DFT results

rev-vdW-DF2 gives Br2F2Pt in Cmmm, no. 65 a magnetic moment of 0.00 μB/formula unit. HSE06 gives MgNdNi2P2 in P-3m1, no. 164 (remark: another spin order may be lower) a magnetic moment of 3.31 μB/formula unit. HSE06 predicts that Ca3Cd(O2)4 in R-3 has a magnetic moment of 0.00 μB/formula unit. BLYP gives CrPRu in Pnma, no. 62 a magnetic moment of 0.00 μB/formula unit.